Calculated properties

At the r²SCAN level, SnGa2Ca (P4/mmm) shows a cell length a of 4.504 Å, a c-axis lattice parameter of 4.381 Å, a theoretical density of 5.573 g/cm³, a mean NN distance of 3.142 Å and an average nearest-neighbor distance around Sn (CN = 12) of 3.156 Å.

According to PBEsol, Al3P2As (Imm2) (+0.5% biaxial strain in the (100) plane) has a cell length a of 3.903 Å, a lattice constant b of 11.80 Å, a c-axis lattice parameter of 5.562 Å, a theoretical density of 2.823 g/cm³, a mean NN distance of 2.387 Å and a min. P–1NN distance of 2.376 Å.

At the HSE06 level, NbScO4 (Cmc21) shows a cell length a of 3.675 Å, a lattice constant b of 15.88 Å, a c-axis lattice parameter of 5.196 Å, a theoretical density of 4.421 g/cm³, a mean NN distance of 1.925 Å and a longest O–neighbour distance in the first coordination sphere of 2.267 Å.

According to r²SCAN, Ti2Zr2N (P4/mmm) has a cell length a of 4.207 Å, a c-axis lattice parameter of 4.633 Å, a theoretical density of 5.917 g/cm³, a mean NN distance of 2.320 Å and an average nearest-neighbor distance around Ti (CN = 2) of 2.103 Å.

According to r²SCAN, Bi substituting for As (site 1 of 2) in Ca8As5Se (I-4) (1 in 10) has a cell length a of 8.994 Å, a c-axis lattice parameter of 8.961 Å, an average distance from the impurity site to the 8 nearest atoms of 3.219 Å and a relative variation of the volume per atom of 2.217 %.